First-principles data

r²SCAN+D3(BJ)-ATM gives Al5N4 (space group R-3m, no. 166) a unit cell volume (hexagonal axes) of 244.4 Å³, a number of atoms in the cell of 27 and a volume per atom of 9.051 Å³.
r²SCAN+D4 predicts that Al4As3Sb (space group Cm, no. 8) has a volume of the unit cell of 774.0 Å³ and a number of formula units Z of 4.
PBEsol gives MnMoCo2 (space group P4/mmm, no. 123) a cell volume (4 atoms) of 45.39 Å³ and a volume per atom of 11.35 Å³.
rev-vdW-DF2 gives H3CdSeBr3 (space group P1, no. 1) a conventional cell volume (Z = 1) of 187.2 Å³.
PET-OMat-S (machine-learned potential) predicts that TiWO5 (space group Pmc21) has a volume of the unit cell (14 atoms) of 235.6 Å³.
r2SCAN gives Au2Al (space group Fm-3m, no. 225) a unit-cell volume of 220.5 Å³, a number of formula units Z of 4 and a volume per atom of 18.37 Å³.
PBE+D3(BJ) gives BiTaS2Se2 (space group P3m1, no. 156) a volume of the unit cell (6 atoms) of 134.2 Å³.
HSE06 gives Ta4ReWMn2 (space group Pmm2, no. 25) a volume of the conventional unit cell of 123.0 Å³ and a number of atoms in the cell of 8.
r2SCAN predicts that AuInSn2 (space group P4mm, no. 99) has a unit-cell volume (Z = 1) of 95.47 Å³.
r2SCAN gives Mo2CoCu (space group Pmm2, no. 25) a unit cell volume (Z = 1) of 52.28 Å³ and a volume per atom of 13.07 Å³.
r2SCAN predicts that KSCN (space group Pnma) has a unit-cell volume of 411.7 Å³ and a number of formula units Z of 4.
rev-vdW-DF2 gives InGa3Se3S (space group P3m1) a volume of the unit cell of 201.9 Å³ and a number of formula units Z of 1.
r²SCAN+rVV10 gives C14H10N4O6 (space group P21/c, no. 14) a unit cell volume (68 atoms) of 652.8 Å³.
r²SCAN+rVV10 gives K2PtI6 (space group R-3) a cell volume V (hexagonal axes, Z = 3) of 1013 Å³.
GAM predicts that Sc4SiTe3 (space group Pm-3m, no. 221) has a unit cell volume of 195.1 Å³ and a number of atoms in the cell of 8.
r2SCAN gives Ti4CoIr (space group P4/mmm, no. 123) a cell volume V (Z = 2) of 179.9 Å³.
MACE-MPA-0 (machine-learned potential) predicts that LaIrSbO6 (space group P312, no. 149) has a volume of the conventional unit cell of 127.7 Å³, a number of formula units Z of 1 and a volume per atom of 14.19 Å³.
PBEsol gives Bi2Te3O10 (space group C2/c, no. 15) a volume of the unit cell of 950.7 Å³ and a number of formula units Z of 4.
PBEsol predicts that Ni9AuSi2 (space group P4/mmm) has a unit cell volume (12 atoms) of 131.2 Å³ and a volume per atom of 10.93 Å³.
PBE predicts that Ge has a conventional cell volume of 191.2 Å³ and a number of atoms in the cell of 8.
PBEsol predicts that Mo5Ni2 (space group C2/m, no. 12) has a unit cell volume of 196.8 Å³ and a number of formula units Z of 2.
r2SCAN gives Li3H3I2ClBr3 (space group Cm, no. 8) a cell volume V of 621.4 Å³ and a number of atoms in the cell of 24.
r2SCAN gives Cs2KPu3O12 (space group R-3m) a unit-cell volume (hexagonal axes, 54 atoms) of 999.0 Å³.
PET-OMAD-S (machine-learned potential) predicts that Ca2AgSi (space group Fm-3m, no. 225) has a unit-cell volume of 364.9 Å³ and a number of formula units Z of 4.